Computed values

Task: estimate the r2SCAN result for MgPb3 (space group Pm-3m, #221).
Answer: net moment 0.0 μB per atom